Calculated properties

## BeCdZnTe₃ in P3m1
PET-OMAD-S (machine-learned potential) results
lowest q = 0 optical phonon frequency ν_opt (minus sign if imaginary): 31.20 cm^-1
directionally averaged linear coefficient of thermal expansion (CTE) at room temperature: 6.678 ppm/°C
CTE perpendicular to c at room temperature: -0.202 ppm/°C
linear thermal expansivity along c at room temperature: 20.44 ppm/°C
Grüneisen constant γ at room temperature: 0.678
heat capacity at constant pressure (300 K): 140.40 J/(mol K)